DFT results

Within N12-SX, S2 Se3 Te1 Zn6 (space group #1) (remark: doubtful: it includes the strain energy of another functional's geometry) is found to have an alloy formation enthalpy from the Cc parent compounds Zn₃SSe₂ and Zn₃STe₂ of 9.336 meV per atom.